r2SCAN+rVV10 run on Gd2YHO3ClF (space group P-3m1) finished: volume of the unit cell = 280.1 Å³, number of formula units Z = 2
MS-PBEl run on CuSi (space group Immm) finished: unit cell volume = 110.1 Å³, number of atoms in the cell = 8
r2SCAN+rVV10 run on Ra2CuO2Br (space group R-3m) finished: unit cell volume (hexagonal axes) = 500.8 Å³, number of atoms in the cell = 18
r2SCAN-L run on SrMg2Sn2 (space group I4/mmm) finished: cell volume = 279.1 Å³, number of formula units Z = 2
r2SCAN+rVV10 run on C13H14OS (space group P-1) finished: cell volume = 529.0 Å³, number of atoms in the cell = 58, volume per atom = 9.120 Å³
PET-OMat-S (machine-learned potential) run on silicon diselenide (SiSe2) (space group I-42d) finished: cell volume (12 atoms) = 333.8 Å³
PBEsol run on Ru4NiPdAl4 (space group Amm2) finished: unit cell volume (20 atoms) = 263.1 Å³
r2SCAN run on Ca7NbSi2N9 (space group P21/m) finished: unit cell volume = 533.1 Å³, number of formula units Z = 2